Crystal; Symmetry; Case; Theory; Remark; Result
Ag₂AuS₄Sb; No. 31; -; r2SCAN; -; ΔE(VB1–VB2) 0.00 eV
Ge₃Li₄O₁₀Si; No. 1; -; r2SCAN; -; "elastic stiffness constant C45 0.7 GPa; elastic stiffness constant C46 0.3 GPa; elastic stiffness constant C56 -0.1 GPa"
GaHgIr₂; No. 225; -; PET-MAD-S 1.6 (machine-learned potential); -; "polycrystalline longitudinal sound velocity 3.482 km/s; speed of sound (shear waves, polycrystal) 0.747 km/s; θD^el 101.6 K"
NaAl(CO₃)(OH)₂; No. 74; -; r2SCAN; -; "vibrational free energy at 50 K 142 meV/atom; vibrational free energy at 100 K 141 meV/atom; vibrational free energy at 200 K 135 meV/atom; vibrational free energy at 298 K 124 meV/atom; vibrational free energy at 600 K 64 meV/atom; vibrational free energy at 1000 K -62 meV/atom"
P63/mmc Ho(10-10) on P-4m2 AlInP2(100) [zincblende (110)]; -; -; r2SCAN+rVV10 with HSE06 band edges; "this method failed a lab check: a barrier's change between two metals on one substrate; 4f levels left out"; "Schottky barrier height for electrons 1.01 eV; Schottky barrier height for holes 1.17 eV"
Ni₃O₈Zn₂; No. 12; electrons as charge carriers; r2SCAN+U + SOC; The undoped crystal's own electrons and holes change the coefficient by 10 μV/K or more up to 10¹⁹ per cm³ at 900 K, and the second set's often at heavier doping and lower temperature too. Those values hang on the gap, and on giving electrons and holes the same relaxation time. HSE06 gives these bands a gap of 2.32 eV; "thermoelectric power (TEP) at 600 K with doping of 1e+18 per cubic centimetre -782 uV/K; thermoelectric power (TEP) at 600 K with doping of 1e+19 per cubic centimetre -584 uV/K; thermoelectric power (TEP) at 600 K with doping of 1e+20 per cubic centimetre -388 uV/K; thermoelectric power (TEP) at 600 K with doping of 1e+21 per cubic centimetre -201 uV/K"
Cs₂Se₄TlV; No. 121; Cd-for-Tl substitution (Cd_Tl), 1 in 4; LDA; -; "total spin moment ms of the cell 1 μB; largest local spin magnetic moment μ_spin 0.519 μB"
La4Zn4InSn3; Pm; -; HISS; -; theoretical VBM–CBM gap 0.00 eV